Computed values

r²SCAN+rVV10 run on Fd-3m LaRh2(110) on Pnma Ru2Si(010) finished: W_sep = 3.72 J m⁻², smallest cross-interface atomic separation = 2.31 Å, Φ(LaRh2) − Φ(Ru2Si) = -1.02 eV